DFT results

SrPtGe (P213) | r2SCAN+D3(BJ)+SOC | volume of the unit cell 285.6 Å³ | number of atoms in the cell 12 | volume per atom 23.80 Å³
Ni4GeSi (P4/mmm) | MACE-MPA-0 (machine-learned potential) | volume of the unit cell 78.91 Å³ | number of atoms in the cell 6